DFT results

Crystal & Symmetry & Theory & Net magnetic moment [μB/formula unit] \\
\hline
Ag2CdCl6 & P21/c & r²SCAN+rVV10 & 0.00 \\